NbMnRuIr intermetallic (space group F4̄3m, No. 216), under biaxial strain of +0.5% in the (111) plane / PET-OMat-S (machine-learned potential) / volume: 15.4 Å³/atom
MnNi₂Pt₉ intermetallic (space group P4/mmm, No. 123) / r2SCAN + spin-orbit coupling / magnetic anisotropy constant: -0.84 MJ/m³ / magnetic anisotropy energy: -0.30 meV per magnetic atom / spin magnetisation: 0.52 T
YNi₄In₆ intermetallic (space group I4̄2m, No. 121) / r²SCAN / elastic constant (C11): 194 GPa / elastic constant (C12): 39.9 GPa / elastic constant (C13): 58.7 GPa / elastic constant (C33): 183 GPa / elastic constant (C44): 55.2 GPa / elastic constant (C66): 40.2 GPa
Cd4ZnO5 (space group I4), electrons / r2SCAN + spin-orbit coupling (remark: The undoped crystal's own electrons and holes change the coefficient by 10 μV/K or more up to 10¹⁸ per cm³ at 300 K, up to 10¹⁹ at 600 K and up to 10¹⁹ at 900 K, and the second set's often at heavier doping and lower temperature too. Those values hang on the gap, and on giving electrons and holes the same relaxation time. r2SCAN usually makes a gap too narrow. HSE06 gives these bands a gap of 1.05 eV) / highest power factor over relaxation time (with a coefficient of at least 100 microvolt per K, 600 K): 4.0 ×10¹⁰ W/(m K² s)
Ge1 O3 Pb1 (space group R3̄, No. 148) / r2SCAN's bands fitted to HSE06's (with spin-orbit coupling) / band gap of the bands used, in HSE06 with spin-orbit coupling: 3.67 eV
T2-MgAl₂C₂ (space group P3̄m1, No. 164), point defect Hᵢ, under the most favorable growth conditions for the defect / r2SCAN with HSE06 band edges / formation energy with Fermi level at valence band top (charge +1): 0.18 eV / formation energy with Fermi level at valence band top (charge -1): 3.83 eV
amorphous Si₀.₆₁P₀.₂₅Al₀.₁₄Ox / r2SCAN+rVV10 (remark: a learned potential made the glass; the cells have voids) / mean Born charge (Al): 2.72 e / mean Born charge (O): -1.56 e / mean Born charge (P): 3.45 e / mean Born charge (Si): 3.24 e
ZrS2 (space group R-3m), interstitial S / DD-RSH-CAM (remark: further charges may be stable) / transition level above valence band (0/-2): 1.78 eV / transition level below conduction band (0/-2): 0.04 eV